DFT results

La4CuGa3 [No. 123] by DFT-r2SCAN -> reflectance at a wavelength of 450 nm 60 %, reflectance at a wavelength of 550 nm 66 %, reflectance at a wavelength of 633 nm 60 %, reflectance at a wavelength of 650 nm 60 %